First-principles data

[r²SCAN+rVV10] Cu2CrSe4 (space group I-42m), at 300 K: median mean free path of heat carriers = 45 nm, thermal-conductivity-weighted median phonon group velocity = 1.9 km/s, median relaxation time of heat-carrying phonons = 22 ps
[r²SCAN] Sr3Mg2Cu2As4 (space group P-3m1), at 300 K: median mean free path of heat carriers = 21 nm, thermal-conductivity-weighted median phonon group velocity = 2.4 km/s, median relaxation time of heat-carrying phonons = 8.1 ps
[r²SCAN+U] orthorhombic vanadium dioxide (space group No. 61), 300 K (remark: These force constants put the top of the spectrum at 813 cm⁻¹, where frozen waves give 856, so the fit is doubtful): median mean free path of heat carriers = 37 nm, thermal-conductivity-weighted median phonon group velocity = 4.2 km/s, median relaxation time of heat-carrying phonons = 8.3 ps
[r²SCAN] trigonal Ge3SiO8 (space group No. 154), 600 K: median mean free path of heat carriers = 28 nm, thermal-conductivity-weighted median phonon group velocity = 3.0 km/s, median relaxation time of heat-carrying phonons = 8.4 ps